DFT results

- Y2Os2O7 (space group Fd-3m): r2SCAN (remark: the magnetic order is undecided) net magnetic moment 0.00 μB per formula unit
- BaEuSi4As4 (space group P42mc): PBE+U net magnetic moment 0.00 μB per formula unit
- IrCo2Ni (space group P-6m2): WC (remark: another spin order may be lower) net magnetic moment 4.75 μB per formula unit
- Hf2ZrO6 (space group I41/amd): r²SCAN0 net magnetic moment 0.00 μB per formula unit